crystal	symmetry	system	method	remark	result
a-Ni50W15B35 (at.%)	-	-	DFT (r2SCAN)	a learned potential made the glass; this method failed its lab check	total thermal conductivity at 600 K 9.29 W/(m·K)
Fe3Ni3Ga2	Fmmm	-	HSEsol	doubtful: it relaxed to a cell whose proportions differ from the given one's by over 8%	magnetization M 1.40 μB/atom
TmFeO3	P6_3cm	-	r²SCAN+U and PBEsol+U	-	largest longitudinal piezoelectric stress constant 0.09 C m⁻²; largest longitudinal piezoelectric modulus d 0.5 pC/N; largest shear piezoelectric strain coefficient 0.7 pC/N; magnitude of the hydrostatic piezoelectric coefficient dh 0.0 pC/N; max. longitudinal piezo voltage constant g 3.0 mV m/N; largest squared thickness coupling factor 0.0 %
BaHgGeS4	Ama2	-	r²SCAN+rVV10	-	bandgap pressure coefficient αP -36.7 meV/GPa; theoretical band gap volume deformation potential 1.37 eV; theoretical V(∂Eg^dir/∂V) 1.37 eV; modulus of hydrostatic compression 37.2 GPa
Lu4Hf3O12	P-1	-	DFT (r2SCAN)	-	cohesive energy Ec including the spin-orbit interaction 7.47 eV atom⁻¹
Bi4SSe3Te2	R3m	-	r²SCAN+D3(BJ)	-	mean atomic volume 30.3 Å3/atom
HfZr2NbZn8	Cm	neutral Zr-site vacancy (next to 1 Nb, 12 Zn and 3 Zr), 36-atom cell, μi = μi(pure element)	vdW-DF3-opt1	doubtful: it includes the strain energy of another functional's geometry	E_form 2.09 eV
LiHfO(PO4)	C2/c	-	DFT (r2SCAN)	-	energy above hull (E_hull) 38 meV atom⁻¹; atomization energy per atom 6.19 eV atom⁻¹; volumetric mass density 4.96 g/cc; SOC-corrected formation energy -2.994 eV atom⁻¹
MgMnCu4Zn2	P4/mmm	-	DFT (r2SCAN)	metallic, and in good metals electrons carry most of the heat	Pugh's ratio B/G 3.03; compressional wave velocity 4.67 km/s; shear-wave speed cs 2.24 km/s; average acoustic velocity 2.51 km/s; characteristic Debye temperature Θ 317 K; κ_min 0.91 W/(m·K)
Sr2Pb2EuCu3O8	P4/mmm	-	r²SCAN+U	-	maximum spin moment within an atomic sphere 6.03 Bohr magnetons
Au3Ag	Pmm2	-	PET-MAD-S 1.6 (machine-learned potential)	-	formation enthalpy -0.01 eV atom⁻¹
CaCo2GeP	I4mm	-	DFT (r2SCAN)	-	dNN(Co–P) 2.20 Å; dNN(Co–Ge) 2.32 Å; dNN(Ca–Ge) 3.05 Å
La(CN2)Br	P2_1/m	-	DFT (r2SCAN)	-	magnetization M 0.00 μB/atom
CeVO4F	Pnma	-	r²SCAN+U	-	theoretical min. direct gap 1.88 eV; theoretical fundamental gap including spin–orbit effects 1.75 eV
SrCaSiS4	Ama2	-	DFT (r2SCAN)	-	energy above hull (E_hull) 25 meV atom⁻¹; atomization energy per atom 4.68 eV atom⁻¹; volumetric mass density 2.76 g/cc
TaWSi	Pnma	-	HSEsol	-	DOS within ~0.4 eV of EF 0.489 states/eV per atom
SrNa2S2	I4/mmm	at the lattice parameters of SrAg2S2	PET-OMAD-S (machine-learned potential)	-	Voigt–Reuss–Hill shear modulus 18.52 GPa; aggregate Young's modulus Y (VRH) 50.34 GPa; C11 103.7 GPa; C12 28.23 GPa; C13 37.48 GPa; C33 126.0 GPa
Sr2ZnO3	Immm	-	BEEF-vdW	-	harmonic mean of the directional hole effective masses 1.848 m0; Voigt–Reuss–Hill shear modulus 45.04 GPa; aggregate Young's modulus Y (VRH) 115.3 GPa; νH 0.280; longitudinal sound velocity vl (polycrystalline) 5.383 km/s
Nb4Se3S5	Cm	Cm configuration, 50% heteroatomic pairs	DFT (LDA)	-	DOS within ~0.4 eV of EF 0.547 states/eV per atom
TaCo4Al3	I4/mmm	-	DFT (r2SCAN)	-	free-carrier plasma energy without interband screening 3.39 eV; minimum unscreened ħω_p over polarizations 2.20 eV; lowest volume plasmon energy Ep 21.04 eV; solar absorptivity of the opaque material 51 %; daylight transmittance of a 10 nm film 27 %; width of the hyperbolic region 0.00 eV
BaZnB2O5	C2	for T = 300 K	DFT (r2SCAN)	-	frequency at which the normalised accumulated lattice thermal conductivity for 100 nm crystallites reaches 50% 50 1/cm; frequency at which the normalised accumulated lattice thermal conductivity for 100 nm crystallites reaches 90% 127 1/cm
V5Mo4Zn	P4/mmm	-	DFT (r2SCAN)	-	ρλ figure of merit along the worst transport axis 26.4 ×10⁻¹⁶ Ω m²
AlB3N3As	Cm	at the lattice parameters of AlB3N3P	hybrid DFT (HSE06)	doubtful	theoretical smallest direct gap 0.857 eV
KAm2Cl6	P-31m	-	r²SCAN+rVV10	-	dNN(Am–Cl) 2.79 Å; dNN(K–Cl) 3.10 Å